[r²SCAN+rVV10] cubic Nb4AlTe4Se4 (F-43m), (111) face, top layer Nb, then 3 Se, from the bulk band edges: surface ionization potential (IP) = 4.09 eV
[HSE06] marcasite-type ruthenium diphosphide (Pnnm), (110) face, top layer P, then P and 2 Ru, from the bulk band edges: surface ionization potential (IP) = 6.09 eV
[r²SCAN+rVV10] MgHgCd2Se4 (I-42m), (102) surface: surface ionization potential (IP) = 6.00 eV
[HSE06] monoclinic CrCaBaF7 (P2/c), (111) face, top layer 4 F, then 3 F, from the bulk band edges: surface ionization potential (IP) = 8.17 eV
[HSE06] orthorhombic TiGeO4 (Cmmm), (110) face, top layer O, then Ge, from the bulk band edges: surface ionization potential (IP) = 9.42 eV
[HSE06] tetragonal Au2BaSe2 (I4_1/amd), (103) face, top layer half a plane of Au, then Se, from the bulk band edges: surface ionization potential (IP) = 5.25 eV
[r²SCAN+rVV10] tetragonal Al2CuAgTe4 (I-4), (101) face, top layer Cu, then Te, from the bulk band edges: surface ionization potential (IP) = 5.11 eV
[r²SCAN] monoclinic TiBiF7 (P2_1), (001) face: surface ionization potential (IP) = 9.60 eV
[HSE06] orthorhombic calcium oxalate (CaC2O4) (Pmna), (301) face, top layer CaCO2, then CO2, from the bulk band edges: surface ionization potential (IP) = 7.76 eV
[r²SCAN] monoclinic Ru2Lu5O12 (C2/m), (11-2) face, top layer O, then RuO4, from the bulk band edges: surface ionization potential (IP) = 5.26 eV
[r²SCAN+rVV10] monoclinic Mg9Bi2Te6 (C2), (001) face: surface ionization potential (IP) = 5.19 eV
[r²SCAN] cubic tin disulfide (SnS2) (Fd-3m), (210) face: surface ionization potential (IP) = 6.03 eV [experimental value: SnS2 (P-3m1): surface ionisation energy = 6.54 eV]
[r²SCAN] monoclinic Sr2AgAs2O8 (C2/m), (001) face, top layer O, then O and Sr, from the bulk band edges: surface ionization potential (IP) = 6.12 eV
[HSE06] α-beryllium nitride, (110) face, top layer Be6N4, then Be2N, from the bulk band edges: surface ionization potential (IP) = 5.86 eV
[r²SCAN] orthorhombic zinc tin nitride (ZnSnN2) (Pmc2_1), (010) face: surface ionization potential (IP) = 5.59 eV
[r²SCAN] calcium metagermanate perovskite (Pnma), (120) face: surface ionization potential (IP) = 6.84 eV